According to r2SCAN, CaTiAs2 [R-3m] has an energy above hull of 0.0 meV/atom, a cohesive energy of 4.31 eV/atom, a states at Fermi level of 0.20 per eV per atom, an unenhanced Sommerfeld coefficient of 1.92 mJ/(mol K²) and a density of 4.66 g/cm³.